First-principles data

formula  space group  case  method  remark  defect formation energy E^f for a mid-gap Fermi level [eV]
CuInZrSe3  Cmcm  In on Cu's site, in the growth that favours it most  r2SCAN with HSE06 band edges  further charges may be stable  0.81
RuAsP  Pmn2_1, No. 31  Se dopant on a P site, at the defect's most favorable μ limit  r2SCAN with HSE06 band edges  further charges may be stable  0.24
ScAl7N8  Cm, No. 8  Al on the Sc site, at the defect's most favorable μ limit  r2SCAN with HSE06 band edges  further charges may be stable; Its formation energy is below zero at every Fermi level, so either the crystal takes up this defect in bulk, or a competing phase that would limit it isn't listed  -1.50
CaYCuTeSe2  Cmcm, No. 63  N dopant on a Te site, at the defect's most favorable μ limit  r2SCAN+rVV10 with HSE06 band edges  -  2.95
Rb2Zn2AsP  P-6m2, No. 187  Li dopant on a Zn site, Wyckoff position 1c at (1/3, 2/3, 0), chemical potential limit giving the lowest defect formation energy  r2SCAN+rVV10 with HSE06 band edges  -  0.32
Rb2Cu2TiS4  P4_2/mcm, No. 132  S-site vacancy, at the defect's most favorable μ limit  r2SCAN with HSE06 band edges  further charges may be stable  2.45
CuNiSbS3  P2_12_12_1, No. 19  Sb on the Ni site, at the defect's most favorable μ limit  r2SCAN with HSE06 band edges  further charges may be stable  1.09
NbO(AsO4)  P4/n, No. 85  interstitial As, at the defect's most favorable μ limit  r2SCAN with HSE06 band edges  further charges may be stable  2.41
MgZnSe2  Pmn2_1, No. 31  Zn on the Mg site, at the defect's most favorable μ limit  r2SCAN+rVV10 with HSE06 band edges  -  0.00
Y2ZnO4  C2/m, No. 12  O-site vacancy, most favourable growth environment for this defect, position 4i, (x, y, z) = (0.08, 0, 0.65)  r2SCAN with HSE06 band edges  further charges may be stable  0.30
MgCd4Te5  R3m, No. 160  F dopant on a Te site, lattice site 3a (0 0 0.35), growth environment most favourable for its incorporation  r2SCAN+rVV10 with HSE06 band edges  -  1.83
YOF (yttrium oxyfluoride)  Pnma, No. 62  interstitial F, at the defect's most favorable μ limit  r2SCAN with HSE06 band edges  further charges may be stable  0.11
HgZnS2  Pmn21  Hg on Zn's site, in the growth that favours it most  r2SCAN with HSE06 band edges  -  0.09
PdP2 (palladium diphosphide)  C2/c, No. 15  P-site vacancy, at the defect's most favorable μ limit  r2SCAN with HSE06 band edges  further charges may be stable  3.10
Cs3Tb2DyS6  C2/m  Pm on Tb's site, in the growth that favours it most  r2SCAN+rVV10 with HSE06 band edges  -  0.01
LiNbO3-type zinc metagermanate  R3c, No. 161  Ge on the Zn site, at the defect's most favorable μ limit  r2SCAN with HSE06 band edges  further charges may be stable  -1.53
Bi3InSn2Se8  C2/m, No. 12  In-site vacancy, at the defect's most favorable μ limit  r2SCAN+rVV10 with HSE06 band edges  -  1.63
AgBiSCl2  Cmcm  O on Cl's site, in the growth that favours it most  r2SCAN with HSE06 band edges  further charges may be stable  0.91
GaAl2P3  Cc, No. 9  Co dopant on a Ga site, at the defect's most favorable μ limit  r2SCAN with HSE06 band edges  further charges may be stable  1.59
Cu2ZnSiTe3S  Cm, No. 8  H interstitial, at the defect's most favorable μ limit  r2SCAN with HSE06 band edges  -  1.49
anti-ReO3 copper(I) nitride  -  Si dopant on a N site, chemical potentials set by the host's decomposition products  r2SCAN with HSE06 band edges  -  3.90
AgCuS (silver copper sulfide)  Pnma, No. 62  interstitial Cu, at the defect's most favorable μ limit  r2SCAN with HSE06 band edges  -  0.79
2H-YCuO2  P63/mmc  C on O's site, in the growth that favours it most  r2SCAN with HSE06 band edges  further charges may be stable  8.48
Ag2CdSnSe3S  Cm  Sr on Ag's site, in the growth that favours it most  r2SCAN+rVV10 with HSE06 band edges  -  1.24
rutile titania  P4_2/mnm, No. 136  In dopant on a Ti site, at the defect's most favorable μ limit  r2SCAN with HSE06 band edges  further charges may be stable  0.79
CoGeTe  Pbca, No. 61  O dopant on a Te site, at the defect's most favorable μ limit  r2SCAN with HSE06 band edges  -  3.09
SrWON2  P1  S on N's site, site 1a at 0.26 0.71 0.74, in equilibrium with the phases into which the crystal would decompose  r2SCAN with HSE06 band edges  further charges may be stable  2.33
alpha-magnesium sesquicarbide  -  Mg-site vacancy, at the defect's most favorable μ limit  r2SCAN with HSE06 band edges  -  3.10
CuAlSeS  I212121  Yb on Cu's site, in the growth that favours it most  r2SCAN with HSE06 band edges  further charges may be stable  1.79
Ba2MgMoO6  Fm-3m, No. 225  Mg-site vacancy, at the defect's most favorable μ limit  r2SCAN with HSE06 band edges  -  1.77
Ba2MgB6O12  R-3, No. 148  Be dopant on a B site, at the defect's most favorable μ limit  r2SCAN with HSE06 band edges  further charges may be stable  0.61
ZnGaAsS  R3m, No. 160  As on the S site, at the defect's most favorable μ limit  r2SCAN with HSE06 band edges  -  -0.33